Computed values

formula & space group & method & remark & total magnetic moment [μB/formula unit] \\
\hline
MgNi$_2$ & Fd-3m, no. 227 & r2SCAN+rVV10 & - & 0.57 \\
CePd2Al3In5 & Cm & HSE06 hybrid DFT & another spin order may be lower & 1.02 \\
Cu5O2(AsO4)2 & P-1 & r2SCAN+U & - & 0.00 \\
LaVO4 & P21/c & r2SCAN meta-GGA & - & 0.00 \\
LiTl$_2$TiCl$_6$ & P-3m1, no. 164 & DFT (PBEsol) & another spin order may be lower & 1.0 \\
ThMn12-type YCo$_{12}$ & - & r2SCAN meta-GGA & - & 20.87 \\
Ru$_2$HfVN$_4$ & R3m, no. 160 & WC & another spin order may be lower & 0.94 \\
Pd3FePt4 & P4/mmm & DFT (PBEsol) & another spin order may be lower & 3.70 \\
Pr$_2$Te$_3$O$_{12}$ & P-3m1, no. 164 & r2SCAN meta-GGA & 4f moments left out & 0.00 \\
Nb3In6Si & P-421m & r2SCAN meta-GGA & the magnetic order is undecided & 0.05 \\
CoAg$_2$Cu & P4/mmm, no. 123 & HSE06 hybrid DFT & another spin order may be lower & 2.20 \\
double perovskite Ca$_2$ScNbO$_6$ & - & HSE06 hybrid DFT & - & 0.00 \\
Al$_5$SbTe$_2$ & I-42m, no. 121 & r2SCAN+rVV10 & - & 0.00 \\
BaAgCuS2 & I-4m2 & r2SCAN meta-GGA & - & 0.00 \\
Pr$_3$Al$_4$Si$_6$ & P-3m1, no. 164 & r2SCAN meta-GGA & 4f moments left out & 0.00 \\
CsTl$_2$I$_3$ & Immm, no. 71 & r2SCAN+rVV10 & - & 0.00 \\
NaTi$_2$SbO$_6$ & P4mm, no. 99 & r2SCAN+U & - & 0.00 \\
C$_{18}$H$_{20}$CuN$_2$O$_{10}$S$_2$ & P-1, no. 2 & r2SCAN+rVV10 & - & 1.00 \\
Ag$_2$Y$_2$MgTe$_5$ & R3m, no. 160 & r2SCAN+rVV10 & - & 0.00 \\
paramelaconite (Cu$_4$O$_3$) & - & WC & other calculations of this phase find no net moment & 0.82 \\
Na$_3$LiTi$_2$O$_6$ & P3$_1$12, no. 151 & HSE06 hybrid DFT & - & 0.00 \\
CsCuTe & P63/mmc & r2SCAN+rVV10 & - & 0.00 \\
NaLa$_4$S$_5$ & I4/m, no. 87 & r2SCAN+U & - & 0.00 \\
Sr$_5$V$_3$O$_{13}$ & P-6, no. 174 & r2SCAN+rVV10 & - & 0.00 \\
cubic perovskite RbNiF$_3$ & - & r2SCAN+U & - & 0.00 \\
NiV$_2$Se$_4$ & C2/m, no. 12 & DFT (PBE) & - & 0.00 \\
mullite-type Bi$_2$Fe$_4$O$_9$ & - & DFT (PBE) & in its own antiferromagnetic order & 0.00 \\
NaMg$_5$CdInO$_8$ & P-1, no. 2 & r2SCAN meta-GGA & - & 0.00 \\
Ti$_6$CuAl$_5$ & Cmmm, no. 65 & r2SCAN meta-GGA & - & 0.00 \\
Ra2AcTaO6 & I4/m & r2SCANh & - & 0.00 \\
Sc3Zr6GaGe7Te & Pmmn & r2SCAN+rVV10 & - & 0.00 \\
Ti$_6$SnSb & Pm-3, no. 200 & DFT (PBEsol) & - & 0.00 \\